Computed values

formula & symmetry & functional & remark & result \\
\hline
AgCs$_{2}$ICl$_{4}$ & Imma, no. 74 & r2SCAN+rVV10 & - & volume of the conventional unit cell (32 atoms) 1178 Å³ \\
Sn$_{3}$Rh$_{7}$ & C2/m, no. 12 & r2SCAN meta-GGA & - & conventional cell volume (Z = 2) 309.0 Å³; volume per atom 15.45 Å³ \\
GaAlP2 & Cm & DFT-LDA & - & unit-cell volume (24 atoms) 476.7 Å³ \\
Sr$_{4}$STe$_{2}$Se & Cmmm, no. 65 & DFT (PBEsol) & - & volume of the unit cell 517.8 Å³; number of atoms in the cell 16 \\
RhAl$_{3}$O$_{6}$ & R3, no. 146 & r2SCAN meta-GGA & - & volume of the conventional unit cell (hexagonal axes) 271.2 Å³; number of formula units Z 3 \\
SrBaNBr & R3m, no. 160 & r2SCAN meta-GGA & - & cell volume V (hexagonal axes) 318.6 Å³; number of formula units Z 3 \\
CdTl$_{4}$I$_{6}$ & P4/mnc, no. 128 & OFR2 & - & volume of the unit cell 794.9 Å³; number of atoms in the cell 22; volume per atom 36.13 Å³ \\
Pb$_{2}$Pd & I4/mcm, no. 140 & OFR2 & - & conventional cell volume 276.2 Å³; number of formula units Z 4 \\
příbramite (CuSbSe$_{2}$) & Pnma, no. 62 & r2SCAN+D4 & - & unit cell volume (Z = 4) 376.5 Å³ \\
Ni$_{3}$B & Pnma, no. 62 & vdW-DF3-opt2 & - & unit-cell volume (16 atoms) 148.6 Å³; volume per atom 9.290 Å³ \\
WSi$_{3}$C$_{4}$ & P3m1, no. 156 & optB88-vdW & - & volume of the unit cell 89.00 Å³; number of formula units Z 1 \\
Sr5LaTe6 & C2/m & r2SCAN+rVV10 & - & cell volume (Z = 2) 868.1 Å³ \\
Ni$_{3}$Fe$_{5}$ & R32, no. 155 & r2SCAN meta-GGA & - & unit cell volume (hexagonal axes, 24 atoms) 279.6 Å³ \\
Sn$_{2}$PbSrO$_{6}$ & P4/mmm, no. 123 & DFT-LDA & - & conventional cell volume (Z = 1) 133.1 Å³ \\
Ga$_{4}$B$_{2}$As$_{3}$Sb$_{3}$ & P3m1, no. 156 & rSCAN & - & unit-cell volume (12 atoms) 272.7 Å³; volume per atom 22.73 Å³ \\
Hf2PdPt3 & P4mm & PET-OMAD-S (machine-learned potential) & - & unit cell volume 100.3 Å³; number of formula units Z 1 \\
Cu2CrSe4 & P-42m & r2SCAN+rVV10 & - & unit-cell volume (Z = 1) 156.0 Å³ \\
MnPdP & P-62m & SevenNet-l3i5 (machine-learned potential) & not the ground state & unit cell volume 129.4 Å³; number of atoms in the cell 9; volume per atom 14.37 Å³ \\
Mg$_{3}$Ag$_{2}$Te$_{4}$ & P-43m, no. 215 & r2SCAN+rVV10 & - & unit cell volume (Z = 1) 275.7 Å³ \\
GaAl2NP2 & Cm & DFT (PBEsol) & - & volume of the unit cell (Z = 2) 197.8 Å³ \\
pyrite-type SnN$_{2}$ & - & r2SCAN+rVV10 & - & unit cell volume 130.9 Å³; number of atoms in the cell 12; volume per atom 10.91 Å³ \\
La2SnSb4 & P-4m2 & r2SCAN+rVV10 & - & volume of the unit cell 221.5 Å³; number of formula units Z 1; volume per atom 31.64 Å³ \\
Cd$_{4}$MgS$_{4}$Te & I-4m2, no. 119 & r2SCAN meta-GGA & - & unit-cell volume 532.4 Å³; number of atoms in the cell 20 \\
CuScSe$_{2}$ & P3m1, no. 156 & HSE06 hybrid DFT & - & unit cell volume 84.98 Å³; number of atoms in the cell 4 \\